Computed values

## Cu3ScO6 (space group Cmmm)
GW (G₀W₀@r²SCAN) results
QP weight at the VBM: 0.65
quasi-particle pole strength at the conduction band bottom: 0.63